Simulation summary

| formula | symmetry | functional | remark | magnetic moment per atom [μB per atom] | measured |
|---|---|---|---|---|---|
| Ta2S4I | P-3m1 | r2SCAN+rVV10 | - | 0.19 | - |
| KLuC2O6 | C2/c | PBE0 | - | 0.00 | - |
| SnHf3 | Pm-3n | DFT (r2SCAN) | - | 0.00 | - |
| CaLiP | F-43m | LAK | - | 0.00 | - |
| Mo2Nb | I4/mmm | DFT-PBEsol | - | 0.00 | - |
| Rb2HgO2 | I4/mmm | DFT (r2SCAN) | - | 0.00 | - |
| AgLaOSe | P4/nmm | DFT (r2SCAN) | - | 0.00 | - |
| Pd6GdKO8 | Pm-3 | DFT (r2SCAN) | the magnetic order is undecided | 0.44 | - |
| Ba2MnCl6 | R-3 | r2SCAN+U | - | 0.00 | - |
| CuBa2O2Br | R-3m | DFT (r2SCAN) | - | 0.00 | - |
| cubic RuSrO3 | Pm-3m | DFT-PBE | - | 0.41 | RuSrO3 (perovskite): saturation moment per atom 0.32 μB (approximate, ground state) |
| Ga2S3 | C2 | DFT-PBEsol | - | 0.00 | - |